Compound, Symmetry, Functional, Result
tetragonal InBP2, P-4m2, PET-OMAD-S (machine-learned potential), cell volume (8 atoms) 140.3 Å³
BaLaCoTaO6, Cm, r²SCAN+U, cell volume (Z = 2) 265.2 Å³; volume per atom 13.26 Å³
monoclinic AsSCl, P21/m, SevenNet-0+D3(BJ) (machine-learned potential), cell volume 140.6 Å³; number of formula units Z 2
hexagonal CdPtBa, P-6m2, GGA-PBE, cell volume (3 atoms) 88.62 Å³